Computed values

According to LDA, a sheet of HfZrS3Se (space group C2/m) (1 layer) has a surface ionization energy of 6.21 eV.
At the r²SCAN level, the (110) surface of Mg2InSbN4 (space group Pmn21) (ending in InN over MgN, from the bulk band edges) shows a surface ionization energy of 5.19 eV.